formula	space group	theory	result
ScBiSe3	P21/m	LDA	unit-cell volume 262.2 Å³; number of formula units Z 2
Hf2Cd	I4/mmm	LDA	unit-cell volume (Z = 2) 121.1 Å³; volume per atom 20.18 Å³
trigonal Ag₂Al₂SSe₃	P3m1	PBE+D3(BJ)	unit-cell volume (8 atoms) 189.7 Å³; volume per atom 23.72 Å³
Nb3Au	Pm-3n	PBE	unit-cell volume (8 atoms) 143.2 Å³; volume per atom 17.89 Å³